DFT results

- brownmillerite-type dicalcium aluminate: r2SCAN+U ΔSCF, scaled to measurement predicted lowest Ce³⁺ 4f → 5d excitation energy 3.53 eV
- tetragonal ScHfPt6 (No. 123): r²SCAN formation energy -1.15 eV atom⁻¹